Task: estimate the r2SCAN with HSE06 band edges result for interstitial hydrogen in CaAs2O6 (P-31m) (remark: further charges may be stable).
Answer: ZPL energy for hole capture by the -1 charge state 4.64 eV, dFC (hole capture, initial charge state -1) 1.35 eV, mean energy of the phonons coupled to hole capture by a centre of charge -1 63 meV, lower limit on the Huang–Rhys factor for hole capture by a center of charge -1 21.5, classical barrier for nonradiative hole capture in charge state -1 2.01 eV and vertical emission energy for radiative hole capture by the -1 state 3.29 eV

Task: estimate the r2SCAN with HSE06 band edges result for silver substituting for zinc in wurtzite ZnO (remark: further charges may be stable).
Answer: ZPL position for electron capture by a center of charge 0 1.09 eV, relaxation energy for electron capture in charge state 0 0.65 eV, mean phonon energy ħω for electron capture at q = 0 57 meV, Huang–Rhys factor S (lower bound, electron capture, q = 0) 11.5 and classical energy barrier to non-radiative electron capture by the defect in charge state 0 0.07 eV

Task: estimate the r2SCAN with HSE06 band edges result for a bismuth interstitial in Ba2Bi2O5 (P2_1/c) (remark: further charges may be stable).
Answer: ZPL position for electron capture by a center of charge +2 1.48 eV, relaxation energy for electron capture in charge state +2 0.73 eV, mean phonon energy ħω for electron capture at q = +2 38 meV, classical energy barrier to non-radiative electron capture by the defect in charge state +2 0.19 eV, vertical emission energy for radiative electron capture by the +2 state 0.75 eV and free-to-bound emission linewidth at 300 K (electron capture in charge state +2) 0.50 eV

Q: What does r2SCAN with HSE06 band edges give for a phosphorus interstitial in InAlP2 (I-42d) (remark: further charges may be stable)?
A: The ZPL position for electron capture by a center of charge +1 is 1.22 eV, the relaxation energy for electron capture in charge state +1 is 0.80 eV, the mean phonon energy ħω for electron capture at q = +1 is 17 meV, the Huang–Rhys factor S (lower bound, electron capture, q = +1) is 45.9 and the classical energy barrier to non-radiative electron capture by the defect in charge state +1 is 0.06 eV.

Task: estimate the r2SCAN with HSE06 band edges result for promethium substituting for tellurium in Ge(TeO3)2 (P2_1/c) (remark: further charges may be stable).
Answer: ZPL position for electron capture by a center of charge 0 3.84 eV, relaxation energy for electron capture in charge state 0 1.23 eV, mean phonon energy ħω for electron capture at q = 0 49 meV, Huang–Rhys factor S (lower bound, electron capture, q = 0) 25.0, classical energy barrier to non-radiative electron capture by the defect in charge state 0 1.38 eV and vertical emission energy for radiative electron capture by the 0 state 2.61 eV

Q: What does r2SCAN with HSE06 band edges give for cobalt substituting for gallium in Sr5Ga6O14 (P2_1/c) (4e site (0.1, 0.73, 0.74))?
A: The ZPL position for electron capture by a center of charge +1 is 3.10 eV, the relaxation energy for electron capture in charge state +1 is 1.03 eV, the mean phonon energy ħω for electron capture at q = +1 is 68 meV, the Huang–Rhys factor S (lower bound, electron capture, q = +1) is 15.2 and the vertical emission energy for radiative electron capture by the +1 state is 2.06 eV.

Task: estimate the r2SCAN with HSE06 band edges result for silicon substituting for aluminum in β-Al2TiO5 (Cmcm) (remark: further charges may be stable).
Answer: ZPL energy for hole capture by the 0 charge state 3.75 eV, dFC (hole capture, initial charge state 0) 0.86 eV, mean energy of the phonons coupled to hole capture by a centre of charge 0 93 meV, lower limit on the Huang–Rhys factor for hole capture by a center of charge 0 9.2, classical barrier for nonradiative hole capture in charge state 0 2.45 eV and vertical emission energy for radiative hole capture by the 0 state 2.90 eV

Q: What does r2SCAN with HSE06 band edges give for Si on As's site in HfAs2O7 (P21/c) (site 4e at 0.28 0.69 0.57) (remark: further charges may be stable)?
A: The ZPL position for electron capture by a center of charge 0 is 4.24 eV, the relaxation energy for electron capture in charge state 0 is 1.60 eV, the mean phonon energy ħω for electron capture at q = 0 is 66 meV, the Huang–Rhys factor S (lower bound, electron capture, q = 0) is 24.4, the classical energy barrier to non-radiative electron capture by the defect in charge state 0 is 1.08 eV and the vertical emission energy for radiative electron capture by the 0 state is 2.63 eV.

Task: estimate the r2SCAN with HSE06 band edges result for fluorine substituting for oxygen in ScAlTeO6 (P-31c) (remark: further charges may be stable).
Answer: ZPL energy for hole capture by the -1 charge state 3.51 eV, dFC (hole capture, initial charge state -1) 1.19 eV, mean energy of the phonons coupled to hole capture by a centre of charge -1 69 meV, lower limit on the Huang–Rhys factor for hole capture by a center of charge -1 17.2, classical barrier for nonradiative hole capture in charge state -1 1.13 eV and vertical emission energy for radiative hole capture by the -1 state 2.32 eV

Q: What does r2SCAN with HSE06 band edges give for potassium substituting for barium in BaSrZn2O2Se2 (P3m1) (remark: further charges may be stable)?
A: The ZPL position for electron capture by a center of charge 0 is 2.68 eV, the relaxation energy for electron capture in charge state 0 is 0.64 eV, the mean phonon energy ħω for electron capture at q = 0 is 31 meV, the Huang–Rhys factor S (lower bound, electron capture, q = 0) is 20.7, the classical energy barrier to non-radiative electron capture by the defect in charge state 0 is 1.60 eV and the vertical emission energy for radiative electron capture by the 0 state is 2.03 eV.

Task: estimate the r2SCAN with HSE06 band edges result for an erbium vacancy defect in Er3CuSnS7 (P6_3) (remark: further charges may be stable).
Answer: ZPL position for electron capture by a center of charge -2 1.15 eV, relaxation energy for electron capture in charge state -2 0.43 eV, mean phonon energy ħω for electron capture at q = -2 23 meV, Huang–Rhys factor S (lower bound, electron capture, q = -2) 18.7, classical energy barrier to non-radiative electron capture by the defect in charge state -2 0.31 eV and vertical emission energy for radiative electron capture by the -2 state 0.73 eV

Task: estimate the r2SCAN with HSE06 band edges result for an aluminum interstitial in monoclinic Y4Al2O9 (remark: further charges may be stable).
Answer: ZPL energy for hole capture by the +1 charge state 3.88 eV, dFC (hole capture, initial charge state +1) 1.32 eV, mean energy of the phonons coupled to hole capture by a centre of charge +1 68 meV, lower limit on the Huang–Rhys factor for hole capture by a center of charge +1 19.3, classical barrier for nonradiative hole capture in charge state +1 1.24 eV and vertical emission energy for radiative hole capture by the +1 state 2.56 eV

Q: What does r2SCAN with HSE06 band edges give for nitrogen substituting for oxygen in Bi10Mo3O24 (C2) (4c site (0.18, 0.14, 0.84)) (remark: further charges may be stable)?
A: The ZPL position for electron capture by a center of charge 0 is 2.96 eV, the relaxation energy for electron capture in charge state 0 is 0.60 eV, the mean phonon energy ħω for electron capture at q = 0 is 64 meV, the Huang–Rhys factor S (lower bound, electron capture, q = 0) is 9.5, the classical energy barrier to non-radiative electron capture by the defect in charge state 0 is 2.31 eV and the vertical emission energy for radiative electron capture by the 0 state is 2.36 eV.

Q: What does r2SCAN with HSE06 band edges give for Cl on Se's site in BaB2Se6 (Cmce) (site 16g at 0.21 0.19 0.59)?
A: The ZPL position for electron capture by a center of charge 0 is 1.67 eV, the relaxation energy for electron capture in charge state 0 is 0.67 eV, the mean phonon energy ħω for electron capture at q = 0 is 30 meV, the classical energy barrier to non-radiative electron capture by the defect in charge state 0 is 0.37 eV, the vertical emission energy for radiative electron capture by the 0 state is 1.00 eV and the free-to-bound emission linewidth at 300 K (electron capture in charge state 0) is 0.46 eV.

Q: What does r2SCAN+rVV10 with HSE06 band edges give for Te vacancy in BaTeS3 (Pnma)?
A: The ZPL energy for hole capture by the -4 charge state is 1.72 eV, the dFC (hole capture, initial charge state -4) is 0.36 eV, the mean energy of the phonons coupled to hole capture by a centre of charge -4 is 20 meV, the lower limit on the Huang–Rhys factor for hole capture by a center of charge -4 is 17.7, the classical barrier for nonradiative hole capture in charge state -4 is 1.30 eV and the vertical emission energy for radiative hole capture by the -4 state is 1.36 eV.

Task: estimate the r2SCAN with HSE06 band edges result for a germanium antisite on the copper site in wurtzite-stannite Cu2HgGeS4 (remark: further charges may be stable).
Answer: ZPL position for electron capture by a center of charge +3 0.91 eV, relaxation energy for electron capture in charge state +3 0.57 eV, mean phonon energy ħω for electron capture at q = +3 31 meV, Huang–Rhys factor S (lower bound, electron capture, q = +3) 18.8 and classical energy barrier to non-radiative electron capture by the defect in charge state +3 0.05 eV

Q: What does r2SCAN+rVV10 with HSE06 band edges give for O on N's site in C17H16N2 (P-1) (site 2i at 0.17 0.87 0.19)?
A: The ZPL position for electron capture by a center of charge +1 is 2.66 eV, the relaxation energy for electron capture in charge state +1 is 0.26 eV, the mean phonon energy ħω for electron capture at q = +1 is 128 meV, the classical energy barrier to non-radiative electron capture by the defect in charge state +1 is 5.68 eV, the vertical emission energy for radiative electron capture by the +1 state is 2.41 eV and the free-to-bound emission linewidth at 300 K (electron capture in charge state +1) is 0.43 eV.

Q: What does r2SCAN+rVV10 with HSE06 band edges give for an indium vacancy defect in CdInAsS (R3m) (remark: further charges may be stable)?
A: The ZPL energy for hole capture by the -2 charge state is 0.69 eV.

Task: estimate the r2SCAN with HSE06 band edges result for magnesium substituting for aluminum in kyanite-type Al2GeO5 (site multiplicity 2, Wyckoff letter i, coordinates 0.45, 0.71, 0.7) (remark: further charges may be stable).
Answer: ZPL position for electron capture by a center of charge 0 4.72 eV, relaxation energy for electron capture in charge state 0 1.26 eV, mean phonon energy ħω for electron capture at q = 0 72 meV, Huang–Rhys factor S (lower bound, electron capture, q = 0) 17.6, classical energy barrier to non-radiative electron capture by the defect in charge state 0 2.37 eV and vertical emission energy for radiative electron capture by the 0 state 3.46 eV

Task: estimate the r2SCAN with HSE06 band edges result for vanadium substituting for cadmium in Cd4OS3 (Pmn2_1) (at (0, 0.82, 0.45), Wyckoff 2a) (remark: further charges may be stable).
Answer: ZPL position for electron capture by a center of charge +2 1.05 eV, mean phonon energy ħω for electron capture at q = +2 45 meV and classical energy barrier to non-radiative electron capture by the defect in charge state +2 0.03 eV

Task: estimate the r2SCAN+rVV10 with HSE06 band edges result for nitrogen substituting for sulfur in LaSbS2Br2 (P2_1/c) (4e site (0.16, 0.67, 0.8)).
Answer: ZPL position for electron capture by a center of charge 0 2.29 eV, relaxation energy for electron capture in charge state 0 0.76 eV, mean phonon energy ħω for electron capture at q = 0 20 meV, classical energy barrier to non-radiative electron capture by the defect in charge state 0 0.78 eV, vertical emission energy for radiative electron capture by the 0 state 1.54 eV and free-to-bound emission linewidth at 300 K (electron capture in charge state 0) 0.48 eV

Q: What does r2SCAN with HSE06 band edges give for carbon substituting for nitrogen in Mg8B5N10I (Imma) (Wyckoff position 16j (0.14, 0.12, 0.1))?
A: The ZPL energy for hole capture by the -1 charge state is 2.09 eV, the dFC (hole capture, initial charge state -1) is 0.69 eV, the mean energy of the phonons coupled to hole capture by a centre of charge -1 is 89 meV, the lower limit on the Huang–Rhys factor for hole capture by a center of charge -1 is 7.8, the classical barrier for nonradiative hole capture in charge state -1 is 0.71 eV and the vertical emission energy for radiative hole capture by the -1 state is 1.40 eV.

Task: estimate the r2SCAN+rVV10 with HSE06 band edges result for an indium vacancy defect in Cs2RbInP2 (Ibam).
Answer: ZPL energy for hole capture by the -2 charge state 0.97 eV, dFC (hole capture, initial charge state -2) 0.21 eV, vertical emission energy for radiative hole capture by the -2 state 0.76 eV and PL band width W(300 K) for hole capture by the -2 state 0.25 eV

Q: What does r2SCAN+rVV10 with HSE06 band edges give for magnesium substituting for gallium in K6Na3GaSb4 (P6_3/mmc) (remark: further charges may be stable)?
A: The ZPL position for electron capture by a center of charge 0 is 0.61 eV, the relaxation energy for electron capture in charge state 0 is 0.42 eV, the mean phonon energy ħω for electron capture at q = 0 is 18 meV, the Huang–Rhys factor S (lower bound, electron capture, q = 0) is 23.4 and the classical energy barrier to non-radiative electron capture by the defect in charge state 0 is 0.02 eV.

Task: estimate the r2SCAN with HSE06 band edges result for nitrogen substituting for oxygen in matlockite-type NdOCl.
Answer: ZPL position for electron capture by a center of charge 0 3.74 eV

Q: What does r2SCAN with HSE06 band edges give for an oxygen vacancy defect in α-SrSiO3 (8f site, fractional coordinates 0.22, 0.41, 0.38) (remark: further charges may be stable)?
A: The ZPL position for electron capture by a center of charge +1 is 3.48 eV, the relaxation energy for electron capture in charge state +1 is 1.46 eV, the mean phonon energy ħω for electron capture at q = +1 is 69 meV, the Huang–Rhys factor S (lower bound, electron capture, q = +1) is 21.2, the classical energy barrier to non-radiative electron capture by the defect in charge state +1 is 0.69 eV and the vertical emission energy for radiative electron capture by the +1 state is 2.02 eV.

Task: estimate the r2SCAN with HSE06 band edges result for nitrogen substituting for oxygen in Ca2VO4Cl (Pbcm) (8e site (0.46, 0.23, 0.62)).
Answer: ZPL position for electron capture by a center of charge 0 3.05 eV, relaxation energy for electron capture in charge state 0 1.17 eV, mean phonon energy ħω for electron capture at q = 0 70 meV, Huang–Rhys factor S (lower bound, electron capture, q = 0) 16.8, classical energy barrier to non-radiative electron capture by the defect in charge state 0 0.76 eV and vertical emission energy for radiative electron capture by the 0 state 1.88 eV

Task: estimate the r2SCAN+rVV10 with HSE06 band edges result for a phosphorus vacancy defect in SrPTe3 (P2_1/c).
Answer: ZPL energy for hole capture by the -1 charge state 1.09 eV

Q: What does r2SCAN with HSE06 band edges give for interstitial H in rutile MgF2 (P42/mnm) (remark: further charges may be stable)?
A: The ZPL energy for hole capture by the -1 charge state is 6.64 eV, the dFC (hole capture, initial charge state -1) is 2.98 eV, the mean energy of the phonons coupled to hole capture by a centre of charge -1 is 49 meV, the lower limit on the Huang–Rhys factor for hole capture by a center of charge -1 is 60.8, the classical barrier for nonradiative hole capture in charge state -1 is 1.13 eV and the vertical emission energy for radiative hole capture by the -1 state is 3.67 eV.

Q: What does r2SCAN with HSE06 band edges give for O vacancy in SrNb4O11 (P6322) (site 12i at 0.06 0.44 0.65) (remark: further charges may be stable)?
A: The ZPL energy for hole capture by the +1 charge state is 3.86 eV, the dFC (hole capture, initial charge state +1) is 0.68 eV, the mean energy of the phonons coupled to hole capture by a centre of charge +1 is 83 meV, the lower limit on the Huang–Rhys factor for hole capture by a center of charge +1 is 8.2, the classical barrier for nonradiative hole capture in charge state +1 is 3.75 eV and the vertical emission energy for radiative hole capture by the +1 state is 3.18 eV.

Task: estimate the hybrid DFT (HSE06) result for carbon substituting for nitrogen in ScGa3N4 (Cm) (at (0.31, 0, 0.3), Wyckoff 2a).
Answer: ZPL position for electron capture by a center of charge 0 2.33 eV, relaxation energy for electron capture in charge state 0 0.64 eV, mean phonon energy ħω for electron capture at q = 0 58 meV, Huang–Rhys factor S (lower bound, electron capture, q = 0) 11.0, classical energy barrier to non-radiative electron capture by the defect in charge state 0 1.11 eV and vertical emission energy for radiative electron capture by the 0 state 1.69 eV

Task: estimate the hybrid DFT (HSE06) result for Ni on In's site in InAl7N8 (Cm).
Answer: ZPL position for electron capture by a center of charge 0 2.28 eV, relaxation energy for electron capture in charge state 0 0.63 eV, mean phonon energy ħω for electron capture at q = 0 88 meV, Huang–Rhys factor S (lower bound, electron capture, q = 0) 7.2, classical energy barrier to non-radiative electron capture by the defect in charge state 0 1.08 eV and vertical emission energy for radiative electron capture by the 0 state 1.65 eV